| Formula | Symmetry | Functional | Remark | Result | experimental value |
|---|---|---|---|---|---|
| sinhalite (MgAlBO4) | - | r2SCAN | - | energy above hull 0.0 meV/atom; cohesive energy 6.29 eV/atom; density 3.46 g/cm³ | density = 3.48 g/cm³ (sinhalite, single crystal, natural gem, some iron) |
| SrMgGe2O6 | C2/c | r2SCAN | - | energy above hull 0.0 meV/atom; cohesive energy 5.29 eV/atom; density 4.68 g/cm³ | - |
| RbAuI2Br | C2/m, monoclinic | r2SCAN+rVV10 | - | energy above hull 0.0 meV/atom; cohesive energy 2.63 eV/atom; density 5.54 g/cm³; formation energy with spin-orbit coupling -0.812 eV/atom | - |
| AgCu3Cl4 | I-42m | r2SCAN | - | energy above hull 56 meV/atom; cohesive energy 3.03 eV/atom; density 4.38 g/cm³ | - |
| TiFeRuSi | F-43m | r2SCAN | - | energy above hull 39 meV/atom; cohesive energy 5.79 eV/atom; density 7.84 g/cm³ | - |
| SmHoNCl3 | C2/m, monoclinic | r2SCAN+rVV10 | 4f levels left out | energy above hull 10 meV/atom; density 5.32 g/cm³ | - |
| ordered Mg0.5Zn0.5S | Cm, monoclinic | r2SCAN | - | energy above hull 28 meV/atom; cohesive energy 3.57 eV/atom; density 3.03 g/cm³ | - |
| BaLaCuTe3 | Pnma, orthorhombic | r2SCAN+rVV10 | - | energy above hull 0.0 meV/atom; cohesive energy 4.54 eV/atom; density 6.03 g/cm³; formation energy with spin-orbit coupling -1.521 eV/atom | - |
| Mg2SnO4 | P4122 | r2SCAN | - | energy above hull 0.0 meV/atom; cohesive energy 5.09 eV/atom; density 4.76 g/cm³; formation energy with spin-orbit coupling -2.508 eV/atom | Mg2SnO4 (Fd-3m): density = 4.74 g/cm³ |
| Rb3PbZn2F9 | P-3m1, trigonal | r2SCAN | - | energy above hull 22 meV/atom; cohesive energy 3.82 eV/atom; density 5.25 g/cm³; formation energy with spin-orbit coupling -2.737 eV/atom | - |
| TmTcF7 | P21, monoclinic | r2SCAN | 4f levels left out | energy above hull 0.0 meV/atom; density 5.26 g/cm³; net moment without 4f moments 0.00 μB per formula unit | - |
| KCuBr3 | P21/c, monoclinic | r2SCAN+rVV10 | - | energy above hull 0.0 meV/atom; cohesive energy 2.95 eV/atom; density 4.18 g/cm³ | - |
| Sr3Cr2HfO9 | C2, monoclinic | r2SCAN+U | - | energy above hull 33 meV/atom; density 6.35 g/cm³; formation energy with spin-orbit coupling -2.991 eV/atom | - |
| Cu2Mn3Cr(PO4)6 | P1, triclinic | r2SCAN+U | - | energy above hull 48 meV/atom; density 3.63 g/cm³ | - |
| C21H15BrO | P-1 | r2SCAN+rVV10 | - | energy above hull 208 meV/atom; cohesive energy 5.30 eV/atom; density 1.58 g/cm³ | - |
| LiBa4W2N7 | P2/c, monoclinic | r2SCAN | - | energy above hull 0.0 meV/atom; cohesive energy 5.33 eV/atom; density 6.53 g/cm³; formation energy with spin-orbit coupling -1.091 eV/atom | - |
| FrMoF6 | Immm, orthorhombic | r2SCAN+U | - | energy above hull 0.0 meV/atom; density 2.90 g/cm³; formation energy with spin-orbit coupling -2.814 eV/atom | - |
| C17H12BrCl4NO2 | P21 | r2SCAN+rVV10 | - | energy above hull 304 meV/atom; cohesive energy 4.89 eV/atom; density 1.80 g/cm³ | - |
| MgCuP | P4/nmm, tetragonal | r2SCAN | - | energy above hull 19 meV/atom; cohesive energy 3.49 eV/atom; density 4.40 g/cm³ | - |
| Ra2Cu(PO4)2 | C2/m | r2SCAN+U | - | energy above hull 0.0 meV/atom; density 5.30 g/cm³; formation energy with spin-orbit coupling -2.723 eV/atom | - |
| TlVTeO6 | P312, trigonal | r2SCAN | - | energy above hull 72 meV/atom; cohesive energy 4.45 eV/atom; density 5.71 g/cm³; formation energy with spin-orbit coupling -1.523 eV/atom | - |
| CuBSeS | Cc, monoclinic | r2SCAN | - | energy above hull 35 meV/atom; cohesive energy 4.20 eV/atom; density 4.99 g/cm³ | - |
| Pr3RuO7 | Amm2 | r2SCAN | 4f levels left out | energy above hull 0.0 meV/atom; density 6.71 g/cm³; net moment without 4f moments 0.00 μB per formula unit | - |
| Rb2Np3ZrO12 | R-3m, rhombohedral | r2SCAN | - | energy above hull 40 meV/atom; cohesive energy 6.02 eV/atom; density 5.93 g/cm³; formation energy with spin-orbit coupling -3.052 eV/atom | - |